DFT results

Q: What does GGA-PBEsol give for RbBi2F7 [Pmmn]?
A: The cell volume is 361.6 Å³, the number of formula units Z is 2 and the volume per atom is 18.08 Å³.

Q: What does LDA give for HgGaAsS [R3m]?
A: The cell volume (hexagonal axes) is 279.6 Å³ and the number of formula units Z is 3.

Q: What does r²SCAN give for intermetallic Ba4Sr3Ca2 [C2/m, monoclinic]?
A: The cell volume is 1039 Å³ and the number of atoms in the cell is 18.

Q: What does PBE+D3 give for InGaSe2 [R3m]?
A: The cell volume (hexagonal axes) is 330.5 Å³ and the number of formula units Z is 3.